First-principles data

formula  symmetry  case  method  result
V2WFe  P4/mmm  -  r2SCAN  ε_2 at 3 eV excluding the intraband (Drude) term 20; ε_2 at 5 eV excluding the intraband (Drude) term 14
ThCu2Ge2  I4/mmm  (116) facet  r2SCAN  surface energy γ 1.19 J/m^2
InAlN2  Pna21  interstitial H  the study of a defect (r2SCAN, against HSE06's band edges)  defect formation energy at mid-gap under the most favorable growth conditions 0.83 eV
Zr2Ta4C3As3  C2/c  -  r2SCAN  ρλ along the worst axis 29.4 ×10⁻¹⁶ Ω m²